[SevenNet-0 (machine-learned potential)] CaO2 in Pa-3: softest optical mode frequency at q = 0 (negative if unstable) = 103.1 cm⁻¹
[r²SCAN] Rb2CdThSe4 in P2/m: softest optical mode frequency at q = 0 (negative if unstable) = 38.84 cm⁻¹, one-third of the trace of the high-frequency dielectric tensor = 5.213, isotropically averaged refractive index n(λ → ∞) = 2.283
[r²SCAN] Li2HgI4 in I-42m, at 0.5 GPa: softest optical mode frequency at q = 0 (negative if unstable) = 37.12 cm⁻¹, one-third of the trace of the high-frequency dielectric tensor = 4.005, isotropically averaged refractive index n(λ → ∞) = 2.001
[r²SCAN] AgCuSc2Se4 in I-42m, +1.5% [001] uniaxial strain: softest optical mode frequency at q = 0 (negative if unstable) = 28.02 cm⁻¹, one-third of the trace of the high-frequency dielectric tensor = 7.171, isotropically averaged refractive index n(λ → ∞) = 2.678
[r²SCAN] BaSSe3Sr5Te2 in Cm, -2.4% uniaxial deformation along [100], cell otherwise fixed: softest optical mode frequency at q = 0 (negative if unstable) = 49.98 cm⁻¹
[PET-OMAD-S (machine-learned potential)] Sc4AlN5 in Immm: softest optical mode frequency at q = 0 (negative if unstable) = 103.4 cm⁻¹
[PBEsol] GeNb2O8Sr in C2/m, biaxially strained by -3% in the (001) plane: softest optical mode frequency at q = 0 (negative if unstable) = 34.90 cm⁻¹
[PET-MAD-S 1.6+D3(BJ) (machine-learned potential)] ordered GaTe0.25S0.75 in P3m1, under biaxial strain of -2.25% in the (0001) plane, other dimensions fixed: softest optical mode frequency at q = 0 (negative if unstable) = 23.63 cm⁻¹